Task: estimate the r²SCAN result for orthorhombic Sn2Pd5La (Immm).
Answer: CIELAB lightness L* 75, colour parameter a* 1, color parameter b* 3 and CIE 1976 a,b chroma 3

Q: What does r²SCAN give for hexagonal Ga3Pd2IrMg3 (P-62m)?
A: The CIELAB lightness L* is 82, the colour parameter a* is 3, the color parameter b* is 10 and the CIE 1976 a,b chroma is 10.

Task: estimate the r²SCAN result for Ca2Cu4Ga3 (Cmce).
Answer: CIELAB lightness L* 87, colour parameter a* 0.00, color parameter b* 7 and CIE 1976 a,b chroma 7

Task: estimate the r²SCAN result for tetragonal AuRh4Mg5 (P4/mmm).
Answer: CIELAB lightness L* 83, colour parameter a* 0.00, color parameter b* 2 and CIE 1976 a,b chroma 2

Q: What does r²SCAN give for cubic UAs (uranium arsenide) (Pm-3m)?
A: The CIELAB lightness L* is 75, the colour parameter a* is 3, the color parameter b* is 3 and the CIE 1976 a,b chroma is 4.

Task: estimate the r2SCAN+rVV10 result for tetragonal SnCa2Sb4 (P-4m2).
Answer: CIELAB lightness L* 68, colour parameter a* 6, color parameter b* -8 and CIE 1976 a,b chroma 11

Task: estimate the r²SCAN result for Mg4Ga2N (I41/amd).
Answer: CIELAB lightness L* 80, colour parameter a* -2, color parameter b* -3 and CIE 1976 a,b chroma 3

Q: What does r²SCAN give for orthorhombic Zn10MgY (Pmmm)?
A: The CIELAB lightness L* is 83, the colour parameter a* is -1, the color parameter b* is -1 and the CIE 1976 a,b chroma is 1.

Q: What does r²SCAN give for tetragonal InPt6Nb (P4/mmm)?
A: The CIELAB lightness L* is 83, the colour parameter a* is 0.00, the color parameter b* is -3 and the CIE 1976 a,b chroma is 3.

Q: What does r²SCAN give for Mg3Sn5 (P4/mmm)?
A: The CIELAB lightness L* is 93, the colour parameter a* is 0.00, the color parameter b* is 1 and the CIE 1976 a,b chroma is 1.

Task: estimate the r²SCAN result for hexagonal Hg3Gd (P63/mmc).
Answer: CIELAB lightness L* 82, colour parameter a* 1, color parameter b* 4 and CIE 1976 a,b chroma 4

Task: estimate the r²SCAN result for tetragonal PdRuYSi2 (I-4m2).
Answer: CIELAB lightness L* 79, colour parameter a* 3, color parameter b* 15 and CIE 1976 a,b chroma 15

Task: estimate the r²SCAN result for tetragonal Ga2Ir3Mg (P4/mmm).
Answer: CIELAB lightness L* 74, colour parameter a* 0.00, color parameter b* 1 and CIE 1976 a,b chroma 1

Q: What does r²SCAN give for rhombohedral Rh3Ta (R-3m)?
A: The CIELAB lightness L* is 79, the colour parameter a* is 1, the color parameter b* is -6 and the CIE 1976 a,b chroma is 6.

Task: estimate the r²SCAN result for monoclinic Au8La2Ca (C2/m).
Answer: CIELAB lightness L* 79, colour parameter a* 0.00, color parameter b* 12 and CIE 1976 a,b chroma 12

Task: estimate the r²SCAN result for LaZn4 (I4/mmm).
Answer: CIELAB lightness L* 81, colour parameter a* 2, color parameter b* 0.00 and CIE 1976 a,b chroma 2

Task: estimate the r²SCAN result for rhombohedral Zn2IrSr (R3m).
Answer: CIELAB lightness L* 79, colour parameter a* 2, color parameter b* -1 and CIE 1976 a,b chroma 2

Task: estimate the r²SCAN result for TiCu5 (Cmmm).
Answer: CIELAB lightness L* 77, colour parameter a* 0.00, color parameter b* -8 and CIE 1976 a,b chroma 8

Q: What does r²SCAN give for hexagonal MoHfP (P-62m)?
A: The CIELAB lightness L* is 77, the colour parameter a* is -2, the color parameter b* is 0.00 and the CIE 1976 a,b chroma is 2.

Task: estimate the r²SCAN result for tetragonal Ga4PdLa5 (P4/mmm).
Answer: CIELAB lightness L* 82, colour parameter a* -1, color parameter b* -1 and CIE 1976 a,b chroma 2

Q: What does r²SCAN give for antiperovskite SnLa3C?
A: The CIELAB lightness L* is 71, the colour parameter a* is -2, the color parameter b* is -3 and the CIE 1976 a,b chroma is 4.

Q: What does r²SCAN give for MgAg14Sn (P4/mmm)?
A: The CIELAB lightness L* is 93, the colour parameter a* is 0.00, the color parameter b* is 7 and the CIE 1976 a,b chroma is 7.

Q: What does r²SCAN give for hexagonal Hf2Ge (P-62m)?
A: The CIELAB lightness L* is 81, the colour parameter a* is -7, the color parameter b* is 12 and the CIE 1976 a,b chroma is 14.

Task: estimate the r²SCAN result for orthorhombic Ga2Au2Mg3 (Cmmm).
Answer: CIELAB lightness L* 90, colour parameter a* 1, color parameter b* 1 and CIE 1976 a,b chroma 2